Computed values

Crystal & Space group & Functional & Remark & Result \\
\hline
CoPtCuAl3 & Pmm2 & PET-OMat-S (machine-learned potential) & - & volume of the unit cell (Z = 1) 98.05 Å³ \\
chalcopyrite LiInSe$_{2}$ & - & r²SCAN & - & cell volume V (16 atoms) 421.6 Å³ \\
ZnPbBi$_{2}$ & No. 122 & HISS & - & cell volume (Z = 4) 566.9 Å³ \\
Sr$_{4}$HfPbO$_{8}$ & No. 10 & MS-B86bl & - & cell volume (Z = 1) 220.0 Å³ \\
Cu$_{2}$CdSnS$_{2}$Se$_{2}$ & No. 42 & GGA-PBEsol & - & unit-cell volume 713.0 Å³; number of atoms in the cell 32 \\
TaHfPt$_{2}$Te$_{8}$ & No. 10 & GGA-PBEsol & - & conventional cell volume 320.8 Å³; number of formula units Z 1 \\
OsAl$_{6}$ & No. 63 & r²SCAN & - & cell volume V (Z = 4) 436.2 Å³ \\
Nb$_{2}$WMo & No. 47 & vdW-DF2 & - & cell volume (4 atoms) 71.62 Å³ \\
FeW$_{3}$ & No. 225 & r²SCAN & - & conventional cell volume (Z = 4) 240.3 Å³; volume per atom 15.02 Å³ \\
BaPbSn & No. 186 & r2SCAN+rVV10 & - & volume of the unit cell (Z = 2) 225.5 Å³ \\
LiBaSrO$_{6}$I & No. 146 & GGA-PBEsol & - & unit-cell volume (hexagonal axes) 387.3 Å³; number of formula units Z 3 \\
2H beta-CuCNS & - & r²SCAN & - & volume of the conventional unit cell (Z = 2) 135.5 Å³; volume per atom 16.94 Å³ \\
BeCdSn2As2 & P63mc & r2SCAN+rVV10 & - & unit cell volume (12 atoms) 318.2 Å³ \\
Mg3Ga3Si2TaO14 & P321 & r²SCAN & - & volume of the conventional unit cell 253.5 Å³; number of atoms in the cell 23 \\
CSe$_{2}$ & No. 136 & LDA & doubtful: it relaxed to a cell whose proportions differ from the given one's by over 8% & cell volume V (Z = 2) 157.9 Å³; volume per atom 26.32 Å³ \\
WMoTe$_{3}$Se & No. 6 & HSE & - & volume of the conventional unit cell 160.6 Å³; number of formula units Z 1; volume per atom 26.76 Å³ \\